Y₂RhIr [P4/mmm, no. 123] by r²SCAN -> ρ × λ (worst axis) 16.9 ×10⁻¹⁶ Ω m²